DFT results

Crystal; Symmetry; Theory; Remark; Net magnetic moment [μB/formula unit]
LaCo4Ge4; I4/m; r²SCAN; -; 0.00
Ca4RuO6; R-3c; GGA-PBEsol; other calculations of this phase find no net moment; 2.00
TaV2Pd9; P-3m1; LAK; another spin order may be lower; 3.77
MnSn4Se5; I4; OFR2; other calculations of this phase find no net moment; 5.0
Hg2O; C2/c; r2SCAN+rVV10; -; 0.00
Na3HgTl; R3m; r²SCAN; -; 0.00
Ag8Co; I4/mmm; HSE12; not the ground state; 1.99
NiNbVO6; C2/m; r²SCAN; -; 0.00
CaFe4Sb12; Im-3; r²SCAN; -; 0.00
Li2MgZnSb2; I-42d; rev-vdW-DF2; -; 0.00
1T-VSe2; -; rVV10; -; 0.76
KRhSnBr6; R3; vdW-DF-cx; -; 0.00